Computed values

| Crystal | Space group | Functional | Result |
|---|---|---|---|
| rhombohedral InYS2 | R3m | r²SCAN+rVV10 | spontaneous polarisation 9.5 μC/cm²; switching barrier upper bound 29.7 meV/atom; polar well depth upper bound -18.4 meV/atom; ideal switching field upper bound 74.4 MV/cm; non-polar reference's energy above the crystal -18.4 meV/atom |
| tetragonal Bi2ZnBa7O2 | I4/mmm | HSE06 | calculated band gap 0.00 eV |